First-principles data

crystal  symmetry  functional  formation energy [eV per atom]
Mn₂Bi₂S₅  R3̄m, rhombohedral  HSE06  -0.68
TiHfC  F4̄3m, cubic  rev-vdW-DF2  -0.68